At the DFT-r2SCAN level, Hf2GaAs3 (P-4m2, tetragonal) shows a Hf-site V_zz of -6.69 ×10²¹ V/m², a Hf-site field-gradient asymmetry parameter of 0.65, an unsigned quadrupole coupling constant (QCC) of Hf of 545 MHz, a highest-frequency Hf NQR line of 112 MHz, a Ga-site V_zz of -11.8 ×10²¹ V/m² and a Ga-site field-gradient asymmetry parameter of 0.00.

According to DFT-r2SCAN, Y2Co2Zn15 (R-3m, rhombohedral) has an electronic density of states at the Fermi level N(E_F) of 0.32 per eV per atom.

According to r2SCAN+U, at the ground state's structure, CaSiN2 (P212121) has an estimated E_C − E_5d(Ce³⁺) of 0.89 eV.

At the r2SCAN+rVV10 level, Ba2PdBi6 (P-3m1, trigonal) shows a theoretical E_g of 0.00 eV.